Calculated properties

r²SCAN+U run on ScAlV₂O₆ in P1 finished: effective density of states at the valence band edge at 300 K = 5.6e+20 cm^-3, spacing between the uppermost valence band and the next one of like spin = 0.07 eV, magnitude of the VBM offset between spin channels = 2.41 eV
MS0 run on Hf₂Ge in I4/mcm, uniaxially strained by +1.5% along [100] finished: cell volume per atom = 18.9 Å³ per atom
r²SCAN+rVV10 run on AcMgSnBr in R3̄m finished: electron effective mass for density of states calculations = 1.4 m_0, effective density of states at the conduction band edge at 300 K = 4e+19 cm^-3, splitting between the lowest and second-lowest conduction bands = 0.32 eV, hole mass = 1.2 m_0, density-of-states mass md* for holes = 2.3 m_0, effective density of states at the valence band edge at 300 K = 8.6e+19 cm^-3
r²SCAN run on MgCd₂ZnTe₄ in I4̄ finished: Kurtz–Perry effective second-harmonic generation coefficient dKP = 35.0 pm/V, largest nonlinear optical coefficient d with fundamental and second harmonic polarised in the same direction = 47.8 pm/V, Miller's delta = 0.181 pm/V